Formula	Space group	Theory	Result
half-Heusler HfIrSb	-	r²SCAN, quasi-harmonic to first order, at constant pressure	heat capacity at constant pressure at room temperature (r2SCAN) 72.3 J/(mol K)
MgSr	Pm-3m	PBEsol	direction-averaged CLTE at room temperature 22.48 ppm/K; thermodynamic Grüneisen parameter γth at room temperature 1.220; heat capacity at constant pressure (300 K) 51.02 J/(mol K); S(298.15 K) 87.46 J/(mol K)